La3Au3Sb4 (I-43d, cubic), valence-band holes by HSE06 with spin–orbit coupling → maximum S²σ/τ at 300 K 11 ×10¹⁰ W/(m K² s), maximum S²σ/τ at 600 K 24 ×10¹⁰ W/(m K² s), maximum S²σ/τ at 900 K 32 ×10¹⁰ W/(m K² s)
Cd2TeS (P-4m2), holes by HSE06 with spin–orbit coupling → maximum S²σ/τ at 300 K 10 ×10¹⁰ W/(m K² s), maximum S²σ/τ at 600 K 38 ×10¹⁰ W/(m K² s), maximum S²σ/τ at 900 K 65 ×10¹⁰ W/(m K² s)
Au3NbTe2Se2 (Cmm2, orthorhombic), n-type carriers by HSE06 with spin–orbit coupling → maximum S²σ/τ at 300 K 13 ×10¹⁰ W/(m K² s), maximum S²σ/τ at 600 K 25 ×10¹⁰ W/(m K² s), maximum S²σ/τ at 900 K 29 ×10¹⁰ W/(m K² s)
ZnAl4As4Se (R3m), holes by HSE06 with spin–orbit coupling → peak relaxation-time-normalized power factor at 300 K with S at least 100 μV K⁻¹ in absolute value 2.9 ×10¹⁰ W/(m K² s), peak relaxation-time-normalized power factor at 600 K with S at least 100 μV K⁻¹ in absolute value 13 ×10¹⁰ W/(m K² s)
Sr3Ge2B6O16 (P-1, triclinic), n-type carriers by r2SCAN with spin–orbit coupling → maximum S²σ/τ at 300 K 3.2 ×10¹⁰ W/(m K² s), maximum S²σ/τ at 600 K 8.4 ×10¹⁰ W/(m K² s), maximum S²σ/τ at 900 K 14 ×10¹⁰ W/(m K² s)
BaCuTeF (P4/nmm, tetragonal), valence-band holes by r2SCAN with spin–orbit coupling (remark: The undoped crystal's own electrons and holes change the coefficient by 10 μV/K or more up to 10¹⁸ per cm³ at 900 K, and the second set's often at heavier doping and lower temperature too. Those values hang on the gap, and on giving electrons and holes the same relaxation time. r2SCAN usually makes a gap too narrow. HSE06 gives these bands a gap of 1.72 eV) → maximum S²σ/τ at 300 K 5.3 ×10¹⁰ W/(m K² s), maximum S²σ/τ at 600 K 14 ×10¹⁰ W/(m K² s), maximum S²σ/τ at 900 K 24 ×10¹⁰ W/(m K² s)
MgHf2O5 (Cmcm, orthorhombic), n-type carriers by HSE06 with spin–orbit coupling → maximum S²σ/τ at 900 K 26 ×10¹⁰ W/(m K² s)
Cu3AuS2 (P1, triclinic), n-type carriers by HSE06 with spin–orbit coupling → maximum S²σ/τ at 300 K 6.8 ×10¹⁰ W/(m K² s), maximum S²σ/τ at 600 K 20 ×10¹⁰ W/(m K² s), maximum S²σ/τ at 900 K 36 ×10¹⁰ W/(m K² s)
Bi12TiO20 (I23), holes by HSE06 with spin–orbit coupling → maximum S²σ/τ at 300 K 11 ×10¹⁰ W/(m K² s), maximum S²σ/τ at 600 K 24 ×10¹⁰ W/(m K² s), maximum S²σ/τ at 900 K 32 ×10¹⁰ W/(m K² s)
CuPSe4 (C2/c, monoclinic), valence-band holes by r2SCAN with spin–orbit coupling (remark: The undoped crystal's own electrons and holes change the coefficient by 10 μV/K or more up to 10¹⁸ per cm³ at 600 K and up to 10²⁰ at 900 K, and the second set's often at heavier doping and lower temperature too. Those values, of which some even have their sign reversed, hang on the gap, and on giving electrons and holes the same relaxation time. r2SCAN usually makes a gap too narrow. HSE06 gives these bands a gap of 1.24 eV) → maximum S²σ/τ at 300 K 14 ×10¹⁰ W/(m K² s), maximum S²σ/τ at 600 K 21 ×10¹⁰ W/(m K² s), maximum S²σ/τ at 900 K 25 ×10¹⁰ W/(m K² s)
ordered Hf0.875Zr0.125O2 (P1, triclinic), n-type carriers by HSE06 with spin–orbit coupling → maximum S²σ/τ at 300 K 9.9 ×10¹⁰ W/(m K² s), maximum S²σ/τ at 600 K 15 ×10¹⁰ W/(m K² s), maximum S²σ/τ at 900 K 17 ×10¹⁰ W/(m K² s)
CaYCuTe2Se (Cmcm), holes by r2SCAN with spin–orbit coupling (remark: The undoped crystal's own electrons and holes change the coefficient by 10 μV/K or more up to 10¹⁹ per cm³ at 900 K, and the second set's often at heavier doping and lower temperature too. Those values hang on the gap, and on giving electrons and holes the same relaxation time. r2SCAN usually makes a gap too narrow. HSE06 gives these bands a gap of 1.01 eV) → maximum S²σ/τ at 300 K 4.6 ×10¹⁰ W/(m K² s), maximum S²σ/τ at 600 K 14 ×10¹⁰ W/(m K² s), maximum S²σ/τ at 900 K 24 ×10¹⁰ W/(m K² s)